* PdS2 in Pbca: PBE+D3(BJ) unit cell volume (12 atoms) 218.7 Å³